Simulation summary

formula, space group, theory, tuned SR EXX fraction [%], position variance ⟨r²⟩ − ⟨r⟩² of the tuning Wannier function [Å²]
Sr₂ScIn₃O₈, "Pmn2₁, orthorhombic", an optimally tuned hybrid (PBE-based), 23.7, 1.25
CdTeO3, Pnma, an optimally tuned hybrid (PBE-based), 21.5, 1.42
chalcopyrite CuAlS2, I-42d, an optimally tuned hybrid (PBE-based), 26.7, 2.81